DFT results

MnGa2SeS3 (P1), at 300 K by r2SCAN => 50% quantile of the κL-weighted phonon frequency distribution 43 cm^-1, 90% quantile of the κL-weighted phonon frequency distribution 76 cm^-1
NaLiTlSb (F-43m, No. 216), 121Sb Mössbauer resonance by r2SCAN => Sb Mössbauer shift δ (w.r.t. InSb) 0.09 mm/s, antimony nuclear quadrupole coupling e²Qq 0.00 mm/s
SrCaW2O8 (I-4m2) by r2SCAN => r2SCAN gap without SOC 4.99 eV
BaSbH (P1, No. 1) by r2SCAN (remark: doubtful: it includes the strain energy of another functional's geometry) => formation energy -0.78 eV atom⁻¹
C8H4Br3N (P21/c, No. 14) by r2SCAN+rVV10 => zz component of the N electric-field-gradient tensor in its principal axis system -6.78 ×10²¹ V/m², EFG asymmetry parameter η at the N site 0.17, magnitude of the N quadrupole coupling constant 3.35 MHz, highest-frequency N NQR line 2.65 MHz
Zr2BTe (P63/mmc, No. 194), neutral B vacancy, 32 atoms per supercell by HSE12s => mean density of states in a window of roughly ±0.4 eV centred on EF 0.353 states/eV per atom
Sr3Ga3Ge2NbO14 (P321, No. 150), p-type conduction by r2SCAN+SOC (remark: The holes are so heavy that they may hop rather than move in bands, which the calculation assumes) => Seebeck coefficient at 900 K and a carrier concentration of 1e+18 cm⁻³ 828 μV K⁻¹, Seebeck coefficient at 900 K and a carrier concentration of 1e+19 cm⁻³ 629 μV K⁻¹, Seebeck coefficient at 900 K and a carrier concentration of 1e+20 cm⁻³ 431 μV K⁻¹, Seebeck coefficient at 900 K and a carrier concentration of 1e+21 cm⁻³ 231 μV K⁻¹
LaTaN2 (R-3m, No. 166) by r2SCAN => DOS(EF) (with SOC) 0.36 per eV per atom, spin-orbit-corrected cohesive energy E_coh 6.63 eV atom⁻¹
Pb3Si4 (R-3m, No. 166), at the lattice parameters of Sn3Si4 by PBEsol => mean density of states in a window of roughly ±0.4 eV centred on EF 0.142 states/eV per atom
Cs4KCuSb2 (R-3m) by r2SCAN+rVV10 => Sb 5s orbital occupancy per atom 1.8, band center ε_5s − E_VBM of occupied Sb states -7.82 eV, Sb 5p orbital occupancy per atom 4.7, band center ε_5p − E_VBM of occupied Sb states -0.91 eV
YICl2 (C2/m, No. 12) by r2SCAN+rVV10 => formation energy -2.32 eV atom⁻¹
β-tungsten diphosphide, +2.25% shear deformation between [001] and [100] by r2SCAN => mean density of states in a window of roughly ±0.2 eV centred on EF 0.168 states/eV per atom, E_strained − E_unstrained 3.852 meV/atom, shearing stress (τ) 3.696 GPa
RbHC4O4Cl6 (C2/c, No. 15) by r2SCAN+rVV10 => E_exf per unit area 12.2 meV/Å², energy cost per atom of exfoliating a layer 23 meV/atom, monolayer ionization potential 7.38 eV, monolayer electron affinity χ 2.63 eV, monolayer thickness between outermost atomic centers 8.16 Å
MnFe2Se4 (Pban) by r2SCAN+rVV10 => formation energy -0.50 eV atom⁻¹
V4Ga2N (I41/amd, No. 141) by r2SCAN => modulus of rigidity 90 GPa, elastic modulus (E) 226 GPa
KSnS4 (P21/c, No. 14) by r2SCAN+rVV10 => first-neighbor distance r(S–S) 2.04 Å, NN Sn–S separation 2.40 Å, NN K–S separation 3.16 Å
KNi4(PO4)3 (Pnnm) by r2SCAN+U shifted to the HSE06 gap => direct absorption onset at α = 1 μm⁻¹ 4.97 eV, computed absorption onset relative to the band gap 0.46 eV, direct absorption onset at α = 10 μm⁻¹ 5.45 eV, linear absorption coefficient (direct transitions, 589 nm) 0.00 per μm, ideal solar cell efficiency for a 0.5 μm thick absorber with direct absorption only 0.0 %
palladium sulfide (P63/mmc, No. 194) by BEEF-vdW => mean density of states in a window of roughly ±0.2 eV centred on EF 0.554 states/eV per atom
La4CoCu3 (Pmm2, No. 25) by r2SCAN => Cu 3d orbital occupancy per atom 9.7, normalized first moment of the occupied Cu 3d projected density of states about EF -3.25 eV
potassium molybdate (C2/m, No. 12) by r2SCAN => phonon cut-off frequency ν_max 913 cm^-1, maximum longitudinal phonon frequency at the Gamma point 912 cm^-1, first moment of the normalized phonon density of states 309 cm^-1, equivalent Debye temperature for the first phonon frequency moment 592 K, largest phonon band gap 449 cm^-1, E_ZPE 57.4 meV/atom
Y3PS6 (Cmc21, No. 36) by r2SCAN+SOC => VB spin splitting 0.00 meV, conduction-band spin splitting 0.00 meV
AgCu4(AsO4)3 (C2/c, No. 15) by r2SCAN => stiffness matrix element C44 19.6 GPa, stiffness matrix element C55 39.0 GPa, stiffness matrix element C66 50.9 GPa, stiffness matrix element C15 38.9 GPa, stiffness matrix element C25 20.5 GPa, stiffness matrix element C35 17.9 GPa
La3Ni3Si7 (Amm2, No. 38) by r2SCAN => ratio of absorption cross-section to particle volume for a small sphere suspended in water at wavelengths of 400 to 700 nm 15 μm²/μm³, ratio of absorption cross-section to particle volume for a small sphere suspended in water at wavelengths of 700 to 1350 nm 4.7 μm²/μm³
Au4GaBi5 (C2/m, No. 12) by r2SCAN+rVV10 => plasma energy ħω_p 4.74 eV, square root of the mean-square Fermi velocity 7.17 ×10⁵ m/s, bulk resistivity × electron mean free path 17.1 ×10⁻¹⁶ Ω m², lowest plasma frequency ωp 4.13 eV, largest principal value of ωp 5.18 eV, ρλ along the most favorable axis 15.1 ×10⁻¹⁶ Ω m²